Simulation summary

Q: What does PET-OMat-S (machine-learned potential) give for Au2Zn3Cu3 (Pmmn) (2 + 2 superlattice)?
A: The E_f is -0.13 eV/atom.

Q: What does r2SCAN+D4 give for monoclinic AuSe (P2₁/c)?
A: The E_f is -0.08 eV/atom.
Experimentally, AuSe (α, C2/m) has a formation enthalpy of -1.9 kcal/mol (298 K).

Q: What does DFT (r2SCAN) give for triclinic GeMnN₃Zr (P-1)?
A: The E_f is -0.85 eV/atom.

Task: estimate the DFT (r2SCAN) result for cubic IrMgScZn (F-43m).
Answer: E_f -0.55 eV/atom